Computed values

## Bi$_2$O$_9$Se$_2$ (C2/m)
r2SCAN results
magnetization M: 0.00 μB per atom